First-principles data

When CsKAgInCl₆ in No. 131 is calculated with DFT (PBEsol), the cell volume (Z = 2) is 549.4 Å³ and the volume per atom is 27.47 Å³.
When RbCuTiN₂ in No. 115 is calculated with DFT (PBEsol), the unit-cell volume is 81.87 Å³, the number of formula units Z is 1 and the volume per atom is 16.37 Å³.
We ran r2SCAN+rVV10 on Y₂ZnGaGeAsO₂ in No. 160 and found that its unit cell volume (hexagonal axes) is 419.0 Å³ and its number of atoms in the cell is 24.
When Y₃AlN₄ in No. 160 is calculated with r2SCAN+D3(BJ), the volume of the conventional unit cell (hexagonal axes, Z = 3) is 387.6 Å³.
We ran r2SCAN+D4 on tellurium dioxide (TeO₂) in No. 122 and found that its cell volume (Z = 8) is 345.4 Å³.
When Cs₃Br₂Cl in No. 63 is calculated with DFT (PBEsol), the cell volume is 1068 Å³ and the number of atoms in the cell is 24.
When La₃GaOS₅ in No. 62 is calculated with r2SCAN meta-GGA, the unit cell volume is 880.4 Å³ and the number of formula units Z is 4.
When LaRuAl in No. 62 is calculated with r2SCAN meta-GGA, the unit cell volume (12 atoms) is 248.0 Å³.